crystal; space group; functional; volumetric mass density [g/cm^3]; formation energy with respect to competing phases [meV atom⁻¹]; cohesive energy E_c [eV per atom]; DOS at the Fermi level [per eV per atom]
Sc3Ru3GeAs2; No. 189; DFT-r2SCAN; 7.55; -54; 5.56; 0.27
La3MgCo3C3; No. 47; DFT-r2SCAN; 5.70; 133; 5.13; 0.52